{"compound": "SrBa2C6F5", "space_group": "P3m1", "method": "r²SCAN, for the best-conducting or the mean polarisation", "energy of the lowest plasmon for the best-conducting or the mean polarisation [eV]": 2.20}
{"compound": "V13SrO18", "space_group": "P1", "system": "Vac_Sr⁰, Sr-rich", "method": "r²SCAN+U", "change of net moment [μB]": 2}
{"compound": "FeV2", "space_group": "Fmmm", "method": "r²SCAN", "remark": "doubtful; without LO-TO splitting", "highest zone-center phonon frequency [cm-1]": 284}
{"compound": "Mn2Ag14Se9", "space_group": "P-3", "method": "r²SCAN", "net magnetic moment [μB/atom]": 0.00}
{"compound": "MnMoNb2", "space_group": "Fm-3m", "method": "r²SCAN", "wavelength (dip in reflectance) [nm]": 660, "reflectance (dip in reflectance) [%]": 55}
{"compound": "AlZn3Hf2", "space_group": "P63/mmc", "method": "r²SCAN", "plasma frequency [eV]": 3.91, "rms Fermi velocity [×10⁵ m/s]": 4.40, "resistivity times mean free path [×10⁻¹⁶ Ω m²]": 15.0, "lowest plasma frequency [eV]": 3.91, "highest plasma frequency [eV]": 3.92, "resistivity times mean free path along best axis [×10⁻¹⁶ Ω m²]": 14.6}
{"compound": "BiFe2SnO6", "space_group": "P1", "method": "r²SCAN+U", "electrons per atom (filled shells, Bi 6s)": 1.8, "band centre from the valence band top (filled shells, Bi 6s) [eV]": -9.14, "electrons per atom (filled shells, Bi 6p)": 1.3, "band centre from the valence band top (filled shells, Bi 6p) [eV]": -5.04, "electrons per atom (filled shells, Fe 3d)": 5.9, "band centre from the valence band top (filled shells, Fe 3d) [eV]": -4.92}
{"compound": "Bi2CaO5", "space_group": "Cmcm", "method": "r²SCAN", "unscreened plasma energy of free electrons [eV]": 2.96, "least unscreened plasma energy over polarisations [eV]": 0.69, "lowest plasmon [eV]": 1.99, "interband onset [eV]": 0.30, "width of clear window above plasmon [eV]": 0.31, "sunlight absorbed by an opaque piece [%]": 69}
{"compound": "Ba4SnSiO8", "space_group": "Pm", "method": "HSE06", "mean distance from Si to its 4 nearest neighbours [Å]": 1.647, "mean distance from Sn to its 4 nearest neighbours [Å]": 1.941}
{"compound": "Pt2La5O12", "space_group": "C2/m", "method": "r²SCAN", "shear modulus [GPa]": 53, "Young's modulus [GPa]": 140}
{"compound": "ZnCd4Se5", "space_group": "R3m", "system": "In_Cd, site 3a at 0 0 0.4", "method": "HSE06", "transition level above valence band (+1/0) [eV]": 1.55, "transition level below conduction band (+1/0) [eV]": 0.02}
{"compound": "RbBS2", "space_group": "R-3c", "method": "PBEsol", "formation energy [eV/atom]": -0.88}
{"compound": "Mn4B2S6O25", "space_group": "P-3", "method": "r²SCAN+U shifted to the HSE06 gap", "onset of direct absorption at 1 per μm [eV]": 6.70, "calculated onset above band gap [eV]": 0.10, "onset of direct absorption at 10 per μm [eV]": 8.00, "direct absorption at 589 nm [per μm]": 0.00, "efficiency of an ideal solar cell 0.5 μm thick by direct absorption [%]": 0.0}
{"compound": "C6H4N10S2Zn", "space_group": "C2/c", "method": "r²SCAN + SOC", "remark": "The undoped crystal's own electrons and holes change the coefficient by 10 μV/K or more up to 10¹⁸ per cm³ at 900 K, and the second set's often at heavier doping and lower temperature too. Those values hang on the gap, and on giving electrons and holes the same relaxation time. r2SCAN usually makes a gap too narrow. HSE06 gives these bands a gap of 2.39 eV; The holes are so heavy that they may hop rather than move in bands, which the calculation assumes", "undoped Seebeck coefficient (best conducting, 900 K) [μV/K]": 107, "undoped Seebeck coefficient (second, 900 K) [μV/K]": -565}
{"compound": "K8Sb2Te", "space_group": "Immm", "method": "r²SCAN+rVV10", "field gradient Vzz (Sb) [×10²¹ V/m²]": -5.55, "field gradient's asymmetry (Sb)": 0.11, "quadrupole coupling size (Sb) [MHz]": 72.8, "highest NQR line (Sb) [MHz]": 21.8, "field gradient Vzz (Te) [×10²¹ V/m²]": 8.97, "field gradient's asymmetry (Te)": 0.28}
{"compound": "Sc4IrPd2", "space_group": "R-3m", "method": "r²SCAN", "resistivity times mean free path along worst axis [×10⁻¹⁶ Ω m²]": 23.9}
{"compound": "Ni14RuGe", "space_group": "Amm2", "method": "r²SCAN", "magnetisation [T]": 0.68, "spin polarisation at Fermi level [%]": -65}
{"compound": "copper(I) hexafluoroantimonate", "space_group": "Fm-3m", "system": "p-type carriers", "method": "r²SCAN + SOC", "remark": "The undoped crystal's own electrons and holes change the coefficient by 10 μV/K or more up to 10²¹ per cm³ at 300 K, up to 10²¹ at 600 K and up to 10²¹ at 900 K, and the second set's often at heavier doping and lower temperature too. Those values, of which some even have their sign reversed, hang on the overlap, and on giving electrons and holes the same relaxation time. r2SCAN can close a real gap. HSE06 gives these bands a gap of 0.42 eV", "highest power factor over relaxation time (300 K) [×10¹⁰ W/(m K² s)]": 6.7, "highest power factor over relaxation time (600 K) [×10¹⁰ W/(m K² s)]": 1.2}
{"compound": "NiP contact on ZnO (000-1)", "method": "r²SCAN", "interface energy [J/m²]": 1.25}
{"compound": "tetragonal Na3SbS4", "space_group": "P-421c", "method": "r²SCAN", "hole mass (in the ab plane) [m_e]": 1.7, "hole mass (along c) [m_e]": 1.3}
{"compound": "Mo2CaO7", "space_group": "P21", "method": "r²SCAN", "bulk modulus [GPa]": 23}
{"compound": "In5FeLa", "space_group": "P4/mmm", "method": "r²SCAN", "volume [Å³/atom]": 24.4}
{"compound": "BiAg3S3", "space_group": "P21/c", "system": "V_Bi, in the growth that favours it most", "method": "r²SCAN with HSE06 band edges", "remark": "further charges may be stable", "formation energy with Fermi level at valence band top (charge +1) [eV]": 0.38, "formation energy with Fermi level at valence band top (charge -1) [eV]": 1.91, "formation energy with Fermi level at valence band top (charge -3) [eV]": 4.63}
{"compound": "Ti2AmLiO6", "space_group": "Pmc21", "method": "r²SCAN", "electron mass (along b) [m_e]": 4.5, "electron mass (along c) [m_e]": 11}
{"compound": "IrKSe2", "space_group": "R-3m", "method": "PBEsol", "lowest optical phonon at the zone centre (negative if imaginary) [cm⁻¹]": 101.0}
{"compound": "Be3HgF6", "space_group": "R3m", "system": "gap: G0W0", "method": "the Bethe-Salpeter equation (on r²SCAN's bands, from G0W0's gap)", "calculated photon energy of the first bright exciton (counted from G0W0's gap) [eV]": 4.92}
{"compound": "TaLi4O4", "space_group": "I4/m", "method": "r²SCAN", "nearest neighbours (Li–O) [Å]": 1.92, "nearest neighbours (Ta–O) [Å]": 1.94}
{"compound": "CuZn", "space_group": "C2/m", "method": "r²SCAN", "mean Bader charge (Cu) [e]": -0.14, "mean Bader charge (Zn) [e]": 0.14}
{"compound": "C5H8BrCuF2NO2", "space_group": "P21/m", "method": "r²SCAN+rVV10", "field gradient Vzz (Br) [×10²¹ V/m²]": 77.3, "field gradient's asymmetry (Br)": 0.07, "quadrupole coupling size (Br) [MHz]": 577, "highest NQR line (Br) [MHz]": 289}
{"compound": "InLaSrO4", "space_group": "Pca21", "method": "r²SCAN", "electron mass (along b) [m_e]": 0.40, "electron mass (along c) [m_e]": 0.42, "electron mass (along a) [m_e]": 0.57}
{"compound": "C17H15NO5", "space_group": "P-1", "method": "r²SCAN+rVV10", "nearest neighbours (C–H) [Å]": 1.08, "nearest neighbours (C–O) [Å]": 1.21, "nearest neighbours (O–N) [Å]": 1.23, "nearest neighbours (C–C) [Å]": 1.37}
{"compound": "Rb2GeVF6", "space_group": "Fm-3m", "method": "r²SCAN+U shifted to the HSE06 gap", "onset of direct absorption at 10 per μm [eV]": 6.28, "direct absorption at 589 nm [per μm]": 0.00, "efficiency of an ideal solar cell 0.5 μm thick by direct absorption [%]": 0.8}